Compound	Space group	Case	Theory	Color coordinate b*	Chroma in the L*a*b* color space	Flat-surface solar absorptance [%]	Daylight transmittance at a film thickness of 10 nm [%]	Spectral width of the hyperbolic region [eV]	Reflectivity difference ΔR between polarisations at λ = 633 nm [points]
In₃Se₄	R3̄m	wavelength: 633, thickness: 10	DFT (r2SCAN)	-5	6	61	53	0.74	4